Calculated properties

We ran the study of adsorption in HSE06 (starting from r²SCAN+rVV10's structures) on the (101) surface of BaCaGe in Pnma and found that its adsorption energy of S by HSE06 is -2.29 eV.